Calculations on Sr4As3 (Pbam, no. 55) with hybrid DFT (HSE06) yield a theoretical E_gap of 1.19 eV. With SevenNet-l3i5 (machine-learned potential), we obtain for Fe2MnNi (Fm-3m) a c11 of 147.6 GPa, a c12 of 172.4 GPa and a c44 of 149.1 GPa. Calculations on Ti4CoAg (P4/mmm, no. 123) with r²SCAN+rVV10 yield a V/N of 15.6 Å³ per atom. With DFT (r2SCAN), we obtain for SrGaN (P4/nmm) a reflectance dip wavelength of 460 nm and a reflectance at the local minimum of the reflection spectrum of 19 %. With r²SCAN+rVV10, we obtain for Cu2HgSiTe3Se (Cm) (at 300 K) a wavenumber below which modes carry 50% of the heat in a polycrystal with 100 nm grains of 43 cm⁻¹ and a wavenumber below which modes carry 90% of the heat in a polycrystal with 100 nm grains of 95 cm⁻¹. Calculations on Li2MgZnN2(11-20) surface (R3m, no. 160) (3.5 Å thick layer) with r²SCAN+D4 yield a VBM depth below vacuum of 3.10 eV. With vdW-DF3-opt2, we obtain for Cs3ClBr2 (P-3m1, no. 164) a V/N of 44.7 Å³ per atom. Calculations on K2CeUN4 (P2/m) with r²SCAN shifted to the HSE06 gap + SOC yield a refractive index in the long-wavelength limit of 2.42, an ε_∞ of 5.83, a refractive index at a wavelength of 589 nm of 2.57, a Δn(λ → ∞) of 0.519, a birefringence Δn at 589 nm of 0.636 and an optical absorption edge at 1 μm⁻¹ (direct transitions only) of 2.89 eV. Calculations on C7H5NO5 (P-1, no. 2) with r²SCAN+rVV10 yield an energy above the ground-state hull of 349 meV per atom, an E_coh of 5.12 eV/atom and a density of 1.79 g/cc. In the lab, OsP2 (Pnnm) shows a formation enthalpy of -31.5 kcal/mol (298 K). Calculations on marcasite-type OsP2 with r²SCAN+D3 yield a formation energy per atom of -0.64 eV/atom. With PBEsol+SOC, we obtain for Ga2AlP2As (P-3m1, no. 164) an average DOS within approximately ±0.2 eV of the Fermi level of 0.424 states/eV per atom. With r²SCAN+rVV10, we obtain for FrBiMgTe3 (P21/m, no. 11) a formation energy per atom of -0.83 eV/atom. With DFT (r2SCAN), we obtain for TeO3 (R-3c) (-4.5% biaxial strain in the (11-20) plane) a total (electronic + ionic) dielectric constant of 12.2. With DFT (r2SCAN), we obtain for BaPd2Ge (Pmmn, no. 59) an electric field gradient (EFG) V_zz at barium nuclei of -14.8 ×10²¹ V/m², an EFG asymmetry (Ba) of 0.06, an absolute value of eQV_zz/h at the barium nucleus of 84.6 MHz, a highest ν_NQR(Ba) of 42.3 MHz, an electric field gradient (EFG) V_zz at palladium nuclei of 12.8 ×10²¹ V/m² and an EFG asymmetry (Pd) of 0.09. With HSE06 + SOC, we obtain for valence-band holes in CuAlCOCl4 (P-1, no. 2) (remark: The holes are so heavy that they may hop rather than move in bands, which the calculation assumes) a highest power factor normalised by the relaxation time at 300 K of 4.1 ×10¹⁰ W/(m K² s), a highest power factor normalised by the relaxation time at 600 K of 4.2 ×10¹⁰ W/(m K² s) and a highest power factor normalised by the relaxation time at 900 K of 4.1 ×10¹⁰ W/(m K² s). Calculations on CuBiO2 (P63/mmc, no. 194) with TASK yield a hole effective mass (harmonic mean over directions) of 1.519 m0. With BEEF-vdW, we obtain for LaTiFe2Ge2 (P-3m1, no. 164) a V/N of 17.5 Å³ per atom. Calculations on CaPtSn2 (Cmcm) with DFT (r2SCAN) yield a density of states at the Fermi level with spin-orbit coupling of 0.29 per eV per atom. Calculations on CaMoO3 (Pnma) with r²SCAN+U yield a theoretical E_gap of 1.26 eV. Calculations on Pb (001)/AlN (10−10) (wurtzite structure) with r²SCAN+rVV10 (remark: this method failed its lab check) yield a reversible work per unit area to separate the interface into two free surfaces of 0.92 J m-2, a work of adhesion (capped at twice the metal surface energy) of 0.92 J m-2 and a contact angle of 13 °. With PET-OMat-S (machine-learned potential), we obtain for YNi2GeP (I4mm, no. 107) (remark: without LO-TO splitting) a top zone-centre optical mode of 323 cm⁻¹. With r²SCAN+rVV10, we obtain for Sr2IrGa (R3m, no. 160) a theoretical E_gap of 0.00 eV. Calculations on Zr4Mn7Ge6 (Im-3m, no. 229) with DFT (r2SCAN) yield a net magnetization of 0.80 μB per atom. Calculations on melt-quenched amorphous Hf0.67Ti0.25Ta0.08O2.04 with r²SCAN+rVV10 (remark: a learned potential made the glass) yield a harmonic c_V at 100 K of 0.129 J/(g K), a harmonic c_V at 150 K of 0.195 J/(g K), a harmonic c_V at 200 K of 0.248 J/(g K), a harmonic c_V at 250 K of 0.288 J/(g K), a harmonic c_V at 300 K of 0.317 J/(g K) and a harmonic c_V at 400 K of 0.355 J/(g K).